Calculated properties

Compound	Space group	Method	Volume of the unit cell (24 atoms) [Å³]
Sr3CaPa2P6	C2/m	r2SCAN+rVV10	622.8